Computed values

## Sb₃AsTe₆ in R3m, no. 160
r2SCAN results
cell volume (hexagonal axes): 987.9 Å³
number of formula units Z: 3

## ordered Mg₀.₅Zn₀.₅GeAs₂ in I-4, no. 82
HSE06 results
cell volume: 379.0 Å³
number of atoms in the cell: 16
volume per atom: 23.69 Å³

## BaO4 in C2/c
HSE06 results
cell volume (20 atoms): 283.2 Å³

## InB₃N₄ in Cm, no. 8
OFR2 results
cell volume: 139.7 Å³
number of formula units Z: 2

## Fe₅Ge₂Si in Fmmm, no. 69
PET-OMat-S (machine-learned potential) results
remark: not the ground state
cell volume: 361.2 Å³
number of atoms in the cell: 32

## Cu2AgIn4 in R-3m
HSE06 results
cell volume (hexagonal axes, Z = 3): 445.3 Å³

## strontium dichloride in P4₂/mnm, no. 136
MACE-MPA-0 (machine-learned potential) results
cell volume: 208.7 Å³
number of atoms in the cell: 6

## CaNiSn in P4/nmm
PET-OMat-S (machine-learned potential) results
cell volume (Z = 2): 136.4 Å³
volume per atom: 22.74 Å³

## Fe4Pt3Ni in C2/m
PET-OMat-S (machine-learned potential) results
cell volume: 213.0 Å³
number of atoms in the cell: 16

## K2CeI5Br in Cm
r2SCAN results
cell volume: 793.3 Å³
number of formula units Z: 2
volume per atom: 44.07 Å³

## In₂B₃As₂Sb₃ in R3m, no. 160
HSE06 results
cell volume (hexagonal axes): 649.7 Å³
number of atoms in the cell: 30

## ordered Hf₀.₅Ti₁.₅CoAu in Cm, no. 8
PBEsol results
cell volume (32 atoms): 493.4 Å³

## RbKCdO2 in I4mm
PBEsol results
cell volume (Z = 2): 226.4 Å³

## Pd2SnSb in Pmma
r2SCAN results
cell volume (8 atoms): 162.5 Å³

## AlB2-type tantalum diboride
LDA results
cell volume (3 atoms): 26.46 Å³

## LaScCu₂Si₂ in P-3m1, no. 164
r2SCAN results
cell volume (Z = 1): 110.4 Å³

## Ti₃Ga in Pm-3m, no. 221
HISS results
cell volume: 64.19 Å³
number of atoms in the cell: 4

## MgGaSe2I in P2/m
PBEsol results
cell volume: 136.2 Å³
number of atoms in the cell: 5

## ordered AgInS₀.₅Te₀.₅Se in C2, no. 5
PET-OMat-S (machine-learned potential) results
cell volume (16 atoms): 469.7 Å³

## Mg₃VO₄ in Cmmm, no. 65
r2SCAN results
remark: not the ground state
cell volume: 152.5 Å³
number of atoms in the cell: 16
volume per atom: 9.533 Å³

## Ba12FeSi3S20 in Pm
r2SCAN+rVV10 results
cell volume (Z = 1): 966.2 Å³

## InAu₂Al in P4/mmm, no. 123
PBEsol results
cell volume: 72.35 Å³
number of formula units Z: 1

## C₈H₁₀N₂O₆ in P1, no. 1
HSE06+D3 results
cell volume (26 atoms): 237.4 Å³

## FePb₂TaO₆ in Fm-3m, no. 225
PBE results
cell volume (Z = 4): 526.9 Å³